DFT results

Y₂CN₂O₂ (space group P-3m1) by LDA -> unit-cell volume (Z = 1) 93.46 Å³
vanadium molybdenum oxide V₂Mo₃O₁₂ (space group P1) by r2SCAN+U -> volume of the unit cell 586.5 Å³, number of atoms in the cell 34
YUPb₆ intermetallic (space group P4/mmm) by r2SCAN -> unit cell volume 230.4 Å³, number of formula units Z 1
PbMg3Se2Te2 (space group R3m) by PBE -> conventional cell volume (hexagonal axes) 621.0 Å³, number of atoms in the cell 24
strontium magnesium gadolinium silicide Sr₉Mg₂Gd₂Si₁₀ (space group C2/m) by PBE+U -> volume of the unit cell 1235 Å³, number of formula units Z 2
Cd₄SSeTe₂ (space group Cmmm) by vdW-DF-cx -> unit cell volume 395.4 Å³, number of formula units Z 2
In₃Al₃As₂Sb₄ (space group P3m1) by r2SCAN+SOC -> unit-cell volume 359.9 Å³, number of formula units Z 1
AuIn2 (space group Fm-3m) by PBE -> unit cell volume (Z = 4) 297.2 Å³
Al9In3N2 (space group P-3m1) by HISS -> unit cell volume 241.5 Å³, number of formula units Z 1, volume per atom 17.25 Å³
MnFe3Al4 (space group I4/mmm) by r2SCAN -> conventional cell volume 205.3 Å³, number of formula units Z 2, volume per atom 12.83 Å³
Sr₄PtAu intermetallic (space group P4/mmm) by LDA -> unit-cell volume (6 atoms) 192.4 Å³
manganese oxide Mn₂O₃ (space group R3) by r2SCAN+U -> conventional cell volume (hexagonal axes) 602.4 Å³, number of atoms in the cell 60
strontium lanthanum platinum phosphide SrLaPt₆P₂ (space group P2/m) by r2SCAN -> cell volume V (10 atoms) 184.0 Å³
In₃GaP₂As₂ (space group Amm2) by r2SCAN-L -> volume of the conventional unit cell 413.3 Å³, number of formula units Z 2, volume per atom 25.83 Å³
AlB₄N₅ (space group I-4m2) by HSE06 -> volume of the unit cell (Z = 2) 132.6 Å³
Rb2Pb2Ti2O7 (space group P-3m1) by r2SCAN -> cell volume 258.1 Å³, number of formula units Z 1
indium selenide In₃Se (space group I4/mmm) by r2SCAN -> volume of the conventional unit cell (16 atoms) 424.0 Å³
Fe₄Co₃Ni intermetallic (space group I4/mmm) by PBEsol -> unit cell volume (Z = 2) 175.5 Å³
scandium silver hafnium sulfide ScAgHfS₄ (space group Imma) by HSE06 -> conventional cell volume 614.0 Å³, number of atoms in the cell 28
La₂PtIn intermetallic (space group Cmcm) by r2SCAN -> volume of the conventional unit cell (16 atoms) 472.0 Å³
lithium yttrium selenide LiYSe₂ (space group R-3m) by LDA -> unit-cell volume (hexagonal axes) 257.9 Å³, number of atoms in the cell 12
MnSn₂SbO₈ (space group Cmmm) by r2SCAN+U -> unit cell volume (Z = 2) 276.0 Å³
lithium vanadium oxide Li₂V₄O₉ (space group C2/c) by PBE+U -> volume of the unit cell 613.8 Å³, number of formula units Z 4, volume per atom 10.23 Å³
Ba₃(BO₃)P (space group P6₃/mmc) by r2SCAN -> cell volume V 358.6 Å³, number of formula units Z 2